Computed values

alpha-GeSe (space group Pnma) | SCAN | computed band gap: 1.02 eV [measured: band gap = 1.16 eV (orthorhombic)]
AgAuIn (space group P4/nmm) | N12 | volume: 19.0 Å³ per atom